DFT results

At the DFT (r2SCAN) level, the (100) surface of Rb2NaMnF6 (I4/mmm) (11.7 Å film) shows a surface energy γ of 0.5 J m-2. At the DFT (r2SCAN) level, the (114) surface plane of TiW₃ (Immm) shows a surface energy γ of 3.4 J m-2. According to DFT (r2SCAN), the (102) surface plane of HgZnBe₂S₄ (I4̄2m) has a surface energy γ of 0.4 J m-2. According to DFT (r2SCAN), the (0001) surface of PrCuPb (P63/mmc) (ending in half a plane of Pr over CuPb) has a surface energy γ of 1.1 J m-2. According to SevenNet-0 (machine-learned potential), the (112̄0) surface plane of RuNiCu₂ (R3m) (7.7 Å thick layer) has a surface energy γ of 1.8 J m-2. According to DFT (r2SCAN), the (310) surface of Nb8Mn (I4/mmm) has a surface energy γ of 2.4 J m-2. At the DFT (r2SCAN) level, the (110) surface plane of Ca₂MnNbO₆ (P1) shows a surface energy γ of 1.2 J m-2. According to DFT (r2SCAN), the (013) surface of Y2FeCo2 (Immm) has a surface energy γ of 1.4 J m-2. According to DFT (r2SCAN), the (001) surface plane of Sr₃Ni₃Si₇ (Amm2) (nonmagnetic calculation) has a surface energy γ of 1.2 J m-2. According to DFT (r2SCAN), the (20-1) surface of Nb2VC2 (C2/m) (ending in Nb over NbC2) has a surface energy γ of 2.1 J m-2. According to DFT (r2SCAN), the (001) surface plane of BaAgO₂ (P4/mmm) has a surface energy γ of 0.8 J m-2. According to DFT (r2SCAN), the (110) surface plane of AgHg₂AlTe₄ (I4̄) (remark: perhaps lowered by a distortion) has a surface energy γ of 0.3 J m-2. According to DFT (r2SCAN), the (010) surface plane of W₂O₅ (Cmmm) (remark: perhaps lowered by a distortion) has a surface energy γ of 1.0 J m-2. According to r2SCAN+rVV10, the (100) surface plane of TeClF₅ (P1) has a surface energy γ of 0.1 J m-2. According to DFT (r2SCAN), the (010) surface plane of RhPd₅ (Cmmm) (5.8 Å thick layer) has a surface energy γ of 1.7 J m-2. At the DFT (r2SCAN) level, the (213̄4) surface plane of Y₃IrO₆ (R3̄) (YO₂ termination above YIrO₂) shows a surface energy γ of 1.4 J m-2.